First-principles data

Q: What does PET-MAD-S 1.6 (machine-learned potential) give for BeAg2GeS4 in I-4 (+3.38% shear strain between [110] and [001])?
A: The energy relative to the unstrained structure is 1.815 meV atom⁻¹ and the shear stress is 0.872 GPa.

Task: estimate the PET-OMAD-S (machine-learned potential) result for Hf3TiN2 in Amm2 (+0.5% biaxial strain in the (001) plane).
Answer: energy relative to the unstrained structure 0.692 meV atom⁻¹ and average in-plane stress (σxx + σyy)/2 (tensile > 0) 1.679 GPa